DFT results

Formula, Space group, Case, Theory, Metastable (4+/3+) CTL above the VBM [eV], Metastable (4+/3+) CTL below the CBM [eV], Metastable (3+/2+) CTL above the VBM [eV], Metastable (3+/2+) CTL below the CBM [eV], Metastable (2+/1+) CTL above the VBM [eV], Metastable (2+/1+) CTL below the CBM [eV]
β-gallium sesquioxide, C2/m, complex of a zinc dopant on a gallium site and a carbon dopant on an oxygen site, DFT-HSE06, 1.27, 2.92, 3.42, 0.76, 2.84, 1.35